* Na₃F₂Cl in P-3m1: r²SCAN volume of the conventional unit cell (Z = 1) 90.12 Å³
* CoNi₄ in I4/m: SevenNet-0 (machine-learned potential) volume of the conventional unit cell (10 atoms) 108.7 Å³
* InBN₂ in P3m1: r²SCAN+rVV10 volume of the conventional unit cell 41.97 Å³, number of atoms in the cell 4
* rocksaline MgWN₂: r²SCAN+rVV10 volume of the conventional unit cell (8 atoms) 76.88 Å³